compound, space group, system, functional, lowest optical phonon at the zone centre (negative if imaginary) [cm⁻¹]
tetragonal Li2GeMoN4, I-4, under biaxial strain of +1% in the (001) plane, PBEsol, 234.5